At the r2SCAN level, cubic TaPtAl in F-43m shows a bulk-to-shear modulus ratio of 2.15, a longitudinal elastic wave velocity (vl) of 5.02 km/s, a sound velocity vT (shear mode) of 2.69 km/s, an average elastic wave velocity vm of 3.01 km/s, a Debye temperature TD of 339 K and a minimum lattice thermal conductivity κ_min of 0.83 W/mK.
At the r2SCAN+U level, monoclinic SrV(PO₄)₂ in C2/m shows a bulk-to-shear modulus ratio of 1.45, a longitudinal elastic wave velocity (vl) of 6.38 km/s, a sound velocity vT (shear mode) of 3.83 km/s, an average elastic wave velocity vm of 4.23 km/s, a Debye temperature TD of 541 K and a minimum lattice thermal conductivity κ_min of 1.4 W/mK.
At the r2SCAN level, ScTi2Pt2In3 in Amm2 (remark: metallic, and in good metals electrons carry most of the heat) shows a bulk-to-shear modulus ratio of 2.18, a longitudinal elastic wave velocity (vl) of 4.52 km/s, a sound velocity vT (shear mode) of 2.41 km/s, an average elastic wave velocity vm of 2.69 km/s, a Debye temperature TD of 301 K and a minimum lattice thermal conductivity κ_min of 0.73 W/mK.
According to r2SCAN+rVV10, monoclinic SrCuInSe₃ in P2₁/m has a bulk-to-shear modulus ratio of 1.88, a longitudinal elastic wave velocity (vl) of 3.91 km/s, a sound velocity vT (shear mode) of 2.18 km/s, an average elastic wave velocity vm of 2.43 km/s, a Debye temperature TD of 250 K and a minimum lattice thermal conductivity κ_min of 0.55 W/mK.
At the r2SCAN+rVV10 level, Na2In2GeSe6 in Cc shows a bulk-to-shear modulus ratio of 2.43, a longitudinal elastic wave velocity (vl) of 2.82 km/s, a sound velocity vT (shear mode) of 1.45 km/s, an average elastic wave velocity vm of 1.63 km/s, a Debye temperature TD of 159 K and a minimum lattice thermal conductivity κ_min of 0.34 W/mK.
According to r2SCAN, hexagonal YRuIn in P-62m (remark: metallic, and in good metals electrons carry most of the heat) has a bulk-to-shear modulus ratio of 4.29, a longitudinal elastic wave velocity (vl) of 4.20 km/s, a sound velocity vT (shear mode) of 1.77 km/s, an average elastic wave velocity vm of 2.00 km/s, a Debye temperature TD of 216 K and a minimum lattice thermal conductivity κ_min of 0.56 W/mK.
At the r2SCAN level, tetragonal ZnGaAlS₄ in I-4 shows a bulk-to-shear modulus ratio of 1.63, a longitudinal elastic wave velocity (vl) of 5.32 km/s, a sound velocity vT (shear mode) of 3.09 km/s, an average elastic wave velocity vm of 3.43 km/s, a Debye temperature TD of 371 K and a minimum lattice thermal conductivity κ_min of 0.84 W/mK.
According to r2SCAN+rVV10, rhombohedral RbAmSe₂ in R-3m has a bulk-to-shear modulus ratio of 1.76, a longitudinal elastic wave velocity (vl) of 3.19 km/s, a sound velocity vT (shear mode) of 1.81 km/s, an average elastic wave velocity vm of 2.01 km/s, a Debye temperature TD of 190 K and a minimum lattice thermal conductivity κ_min of 0.38 W/mK.